Calculated properties

## Cd1 Se1 Sn1 Te1 (P4mm)
HSE06 results
remark: without LO-TO splitting
top zone-centre optical mode: 145 cm⁻¹